{"formula": "strontium feldspar (SrAl2Si2O8)", "case": "600 K", "xc": "r2SCAN meta-GGA", "phonon thermal conductivity in the a direction inside one 100 nm grain [W/m-K]": 1.5, "intragrain lattice thermal conductivity along b for a grain size of 100 nm [W/m-K]": 1.3, "lattice thermal conductivity along the c axis within a single 100 nm grain [W/m-K]": 1.4}
{"formula": "BaSbTe3", "sg": "P212121", "xc": "r2SCAN+rVV10", "hull distance [meV atom⁻¹]": 0.0, "cohesion energy [eV atom⁻¹]": 3.44, "ρ [g/cm^3]": 6.00, "formation energy E_f calculated with spin–orbit coupling (SOC) [eV atom⁻¹]": -0.931}
{"formula": "zirconium diphosphate", "sg": "Pnnm", "case": "oxygen-site vacancy, site multiplicity 8, Wyckoff letter h, frac. coords 0.2 0.93 0.27", "xc": "r2SCAN with HSE06 band edges", "remark": "further charges may be stable; The perfect crystal gains by a distortion that a defect or a carrier set off in another calculation, so it is probably unstable at 0 K, and these numbers are for the undistorted form", "transition level ε(+2/+1) measured from the VBM [eV]": 1.79, "transition level ε(+2/+1) measured down from the CBM [eV]": 4.28, "transition level ε(+1/0) measured from the VBM [eV]": 2.40, "transition level ε(+1/0) measured down from the CBM [eV]": 3.67, "transition level ε(0/−1) measured from the VBM [eV]": 5.72, "transition level ε(0/−1) measured down from the CBM [eV]": 0.35}
{"formula": "Sr10Al4Si6O", "sg": "Immm", "xc": "r2SCAN meta-GGA", "volume per atom [Å³ per atom]": 28.3}
{"formula": "DyIrSi", "sg": "Pnma", "xc": "r2SCAN meta-GGA", "Δa/a (%) per 1% ΔV/V": 0.31, "axial strain ε_b (%) at a volume strain of 1%": 0.30, "% change in c per 1% change in cell volume": 0.40}
{"formula": "tantalum ditelluride", "sg": "R3m", "xc": "r2SCAN+rVV10", "bulk modulus B_0 [GPa]": 36}
{"formula": "Na2ScSbSe4", "sg": "R-3m", "xc": "r2SCAN+rVV10", "volume per atom [Å³ per atom]": 23.9}
{"formula": "Li2BeSiS4", "sg": "I-4", "xc": "r2SCAN+rVV10 with independent particles and HSE06's gap, at 589 nm", "optical birefringence at λ = 589 nm (provided ħω is below the direct bandgap)": 0.011, "n at 589 nm (for ħω < direct E_g)": 2.19}
{"formula": "LiGeSe2", "sg": "P-1", "xc": "r2SCAN meta-GGA", "magnetization M [μ_B/atom]": 0.00}
{"formula": "Cu2Al2SeS3", "sg": "C2", "xc": "r2SCAN+SOC", "E_form [eV atom⁻¹]": -0.93}
{"formula": "bcc Nb (110) with a monoclinic Al2O3 (100) overlayer", "xc": "r2SCAN+rVV10", "remark": "this method missed its lab check", "optical dielectric constant of the film along the surface normal": 3.02}
{"formula": "AgIn5Te8", "sg": "P-42m", "xc": "r2SCAN+rVV10", "phonon free energy at 50 K [meV atom⁻¹]": 17, "phonon free energy at 100 K [meV atom⁻¹]": 9, "phonon free energy at 200 K [meV atom⁻¹]": -23, "phonon free energy at 298 K [meV atom⁻¹]": -66, "phonon free energy at 600 K [meV atom⁻¹]": -242, "phonon free energy at 1000 K [meV atom⁻¹]": -536}
{"formula": "Mn2Ir(010) surface", "sg": "Cmmm", "xc": "r2SCAN meta-GGA", "surface energy γ [J/m2]": 2.47}
{"formula": "AgVO3·H2O", "sg": "Pnma", "case": "hole self-trapping", "xc": "r2SCAN+rVV10", "energy gain of the trapped state over the delocalized state [eV]": 0.59, "level energy relative to the VBM (E − E_VBM) [eV]": 1.20, "distortion energy E_dist [eV]": 0.61, "hopping energy barrier E_hop [eV]": 0.10}
{"formula": "Ca4SbTe3", "sg": "Pm-3m", "xc": "r2SCAN+rVV10", "volume per atom [Å³ per atom]": 32.0}
{"formula": "BaMo3(BO3)4", "sg": "C2", "xc": "r2SCAN+U", "mean phonon frequency ⟨ω⟩ for Ba atoms [1/cm]": 114, "mean phonon frequency ⟨ω⟩ for Mo atoms [1/cm]": 228, "mean phonon frequency ⟨ω⟩ for B atoms [1/cm]": 884, "mean phonon frequency ⟨ω⟩ for O atoms [1/cm]": 498}